At the r2SCAN level, KNaS2O7 (space group No. 2) shows a constant-volume specific heat (Cv, 298 K) of 0.777 J/g·K. According to r2SCAN, the Mn-Cu-Zn compound MnCu8Zn2 (space group No. 2) has a ρ × λ (worst axis) of 19.2 ×10⁻¹⁶ Ω m². At the r²SCAN+U level, SnVO(PO4) (space group P-1) shows an average on-site harmonic force constant for tin of 131 N/m, an average on-site harmonic force constant for vanadium of 305 N/m, an average on-site harmonic force constant for phosphorus of 955 N/m and an average on-site harmonic force constant for oxygen of 298 N/m. According to r2SCAN, the francium rubidium fluoride Fr2Rb3F6 (space group No. 12) has an enthalpy of formation of -2.5 eV per atom. At the r²SCAN+rVV10 level, Si32.2Zn1.7O66.1 glass (remark: a learned potential made the glass) shows a high-frequency dielectric constant ε_∞ of 2.16 and a static dielectric constant of 3.97. At the r2SCAN level, the ytterbium osmium phosphide YbOs2P2 (space group No. 139) shows a ⟨q_Bader⟩(Yb) of 1.48 e, a ⟨q_Bader⟩(Os) of -0.41 e and a ⟨q_Bader⟩(P) of -0.34 e. According to r2SCAN, the lanthanum copper germanide La3Cu4Ge4 (space group No. 71) has a bulk modulus B of 91 GPa. At the r2SCAN level, K8As2Te (space group No. 71) shows a r²SCAN bandgap excluding SOC of 0.96 eV.